DFT results

Task: estimate the r2SCAN+rVV10 result for Bi2Se3 [P21/m].
Answer: convex hull distance ΔE_hull 36 meV atom⁻¹, E_coh 3.04 eV/atom, crystal density 7.06 g/cm3 and formation energy with SOC -0.294 eV/atom
In the lab, Bi2Se3 (R-3m) shows a cohesive energy of 2.62 eV per atom (heats of formation) and a formation enthalpy of -33.9 kcal/mol (298 K, vapour pressure). In the lab, Bi2Se3 (tetradymite, R-3m) shows a density of 7.51 g/cm³.

Task: estimate the r²SCAN result for Zr3TiSi4 [Pm].
Answer: E_form -0.91 eV/atom

Task: estimate the r2SCAN+rVV10 result for In2ZrBr6 [P4/mnc].
Answer: crystal density 4.70 g/cm3

Task: estimate the HSE06 result for the MgYPt4Al2(11-20) surface [R-3m] (d_slab = 6.4 Å).
Answer: work function 4.19 eV

Task: estimate the r2SCAN with HSE06 band edges result for Cl replacing O (ClO) in δ-SrSiO3 (2i site at (0.13, 0.6, 0.06), under the growth conditions most favorable for the defect).
Answer: formation energy in the +1 charge state with the Fermi level at the valence band maximum -1.88 eV, formation energy in the 0 charge state with the Fermi level at the valence band maximum 3.49 eV and formation energy in the -1 charge state with the Fermi level at the valence band maximum 7.95 eV

Task: estimate the r²SCAN result for Y2Sc2Sn2O [I4/mmm].
Answer: abs. cross section per particle volume (small sphere in water, 400–700 nm) 17 μm²/μm³ and abs. cross section per particle volume (small sphere in water, 700–1350 nm) 6.3 μm²/μm³

Task: estimate the r²SCAN result for HfVGa [Imma].
Answer: single-crystal elastic constant C11 177 GPa, single-crystal elastic constant C12 64.4 GPa, single-crystal elastic constant C13 91.0 GPa, single-crystal elastic constant C22 241 GPa, single-crystal elastic constant C23 83.1 GPa and single-crystal elastic constant C33 220 GPa

Q: What does r²SCAN give for PbZrO3 [Pba2] (remark: without LO-TO splitting)?
A: The maximum zone-center phonon frequency (no LO-TO splitting) is 769 cm^-1.